| formula | space group | system | functional | remark | result | lab value |
|---|---|---|---|---|---|---|
| calcium manganese tin oxide (CaMn₂SnO₆) | R3, No. 146 | - | r²SCAN+U and HSE06 | - | largest shear thickness coupling k2 2.8 %; largest clamped film e31f 0.37 C/m²; largest harvesting figure 1.1 GPa | - |
| PbAmI4 | C2/m | - | r²SCAN+rVV10 | - | hole density of states mass 4.3 m_e; effective density of valence states at 300 K 2.2e+20 per cm³; distance to the next valence band of its spin 0.02 eV | - |
| Pr4B4O11F2 | C2/c | - | r2SCAN | - | elastic constant (C44) 73.2 GPa; elastic constant (C55) 63.8 GPa; elastic constant (C66) 68.9 GPa; elastic constant (C15) -14.4 GPa; elastic constant (C25) -5.0 GPa; elastic constant (C35) -5.0 GPa | - |
| corundum-type Ga₂O₃(011̄2) with a Mo(110) overlayer | - | - | r²SCAN+rVV10 | the interface didn't stay intact | spacing 1.34 Å | - |
| Ca2InN | Cmcm | - | HSE06 with spin–orbit coupling | - | undoped conductivity over relaxation time (300 K) 140 ×10¹⁸ per Ω m s; undoped conductivity over relaxation time (600 K) 140 ×10¹⁸ per Ω m s; undoped conductivity over relaxation time (900 K) 140 ×10¹⁸ per Ω m s | - |
| full-Heusler AsCo₂Mn | - | - | r2SCAN | - | bulk modulus 197 GPa | - |
| ordered Cs₀.₅K₂.₅Sb | P3m1, No. 156 | - | PBEsol | - | calculated band gap 0.30 eV | - |
| barium niobium oxide (Ba₅Nb₂O₁₀) | Cmc2₁, No. 36 | - | r2SCAN | - | energy above hull 17 meV/atom; cohesive energy 6.12 eV/atom; density 5.88 g/cm³ | - |
| dolomite calcium magnesium dicarbonate | R3̄, No. 148 | - | r2SCAN | - | highest mode slope 5.4 cm-1/GPa; highest mode Gruneisen parameter 0.35; least Gruneisen parameter of modes from 50 cm-1 -1.1; bulk modulus 95 GPa | bulk modulus = 94 GPa (dolomite) |
| Ca-La-Ag-In compound CaLaAgIn | F4̄3m, No. 216 | - | r2SCAN | - | mean Bader charge (Ca) 1.35 e; mean Bader charge (La) 1.29 e; mean Bader charge (Ag) -1.16 e; mean Bader charge (In) -1.49 e | - |
| ordered CuIn₀.₅Ga₀.₅TeSe | C2, No. 5 | hole-type charge carriers | HSE06 with spin–orbit coupling | - | highest power factor over relaxation time (with a coefficient of at least 100 microvolt per K, 300 K) 4.6 ×10¹⁰ W/(m K² s); highest power factor over relaxation time (with a coefficient of at least 100 microvolt per K, 600 K) 21 ×10¹⁰ W/(m K² s) | - |
| strontium palladium platinum arsenide (SrPd₂PtAs) | P4/nmm, No. 129 | - | r2SCAN | - | states at Fermi level with spin-orbit coupling 0.50 per eV per atom | - |
| Mg2PtAl3 | P63/mmc | - | r2SCAN | - | permittivity at 633 nm (ε1) 0.70; permittivity at 633 nm (ε2) 31 | - |
| AsBa₂CaO₆ | Fm3̄m, No. 225 | - | r2SCAN | - | mean spins with what they induce (O) 0.17 μB | - |
| Nb-Mo-Co compound Nb₂MoCo | P4/mmm, No. 123 | - | r2SCAN | - | interband ε2 (3 eV) 23; interband ε2 (5 eV) 13 | - |
| Cu₂PdSiTe₄ | I4̄2m, No. 121 | - | r²SCAN+rVV10 | - | interband ε2 (3 eV) 7.2; interband ε2 (5 eV) 8.0 | - |
| zirconium ruthenium nitride (Zr₆RuN₄) | Cmcm, No. 63 | - | r2SCAN | - | width of hyperbolic range 0.00 eV; mean interband ε2 from 800 to 2500 nm 40 | - |
| MgMnGaO4 | P4122 | - | r²SCAN+U and HSE06 | signs depend on the cell's orientation | piezoelectric stress coefficient (e14) 0.00 C/m² | - |
| Ba2Sr2Fe4O11 | Cmmm | - | r²SCAN+U | - | nearest neighbours (Fe–O) 1.89 Å; nearest neighbours (Sr–O) 2.66 Å; nearest neighbours (Ba–O) 2.78 Å | - |
| TaRe3Be8 | P3m1 | - | r2SCAN | - | mean Bader charge (Ta) 0.87 e; mean Bader charge (Re) -3.03 e | - |
| ordered Sc₀.₂₅In₀.₂₅Al₀.₅N | P4̄m2, No. 115 | - | PBEsol | - | formation energy -1.11 eV/atom | - |
| ordered Ga₀.₂Al₀.₈Sb | Imm2, No. 44 | - | r2SCAN | - | density 4.449 g/cm³; mean distance to the nearest neighbour 2.668 Å; lattice constant a 4.366 Å; lattice constant b 21.81 Å; lattice constant c 6.164 Å; mean distance from the Sb site to its 4 nearest neighbours 2.671 Å | - |
| RaHf(BO3)2 | R-3c | - | r2SCAN | - | mean electron effective mass 0.78 m_e | - |
| half-Heusler TbNiSb | F-43m | holes | HSE06 | - | highest power factor over relaxation time (300 K) 8.9 ×10¹⁰ W/(m K² s); highest power factor over relaxation time (600 K) 23 ×10¹⁰ W/(m K² s); highest power factor over relaxation time (900 K) 41 ×10¹⁰ W/(m K² s) | - |